Simulation summary

Crystal & Space group & Theory & K$_0$ [GPa] \\
\hline
ClCs$_3$F$_5$Rh & Cm & PET-MAD-S 1.6 (machine-learned potential) & 13 \\
BCo$_2$Ta & P2$_1$/c & r2SCAN & 266 \\
MgOSc$_3$ & Pm$\bar{3}$m & r2SCAN & 90 \\
NaS$_4$TiV & Cm & r2SCAN & 43 \\
Ag2Au3Ga2 & C2/m & r2SCAN & 100 \\
monoclinic C$_5$V$_6$ & C2/m & r2SCAN & 248 \\
GeIr$_3$Y$_4$ & Pmm2 & r2SCAN & 105 \\
ZnAlAsSe & R3m & PET-OMat-S (machine-learned potential) & 60 \\